First-principles data

According to r2SCAN, harmonic, at constant volume, calcium copper oxide (CaCu<sub>2</sub>O<sub>4</sub>) [No. 88] has a C<sub>v</sub> (r2SCAN, harmonic, T = 298 K) of 130.9 J/(mol K).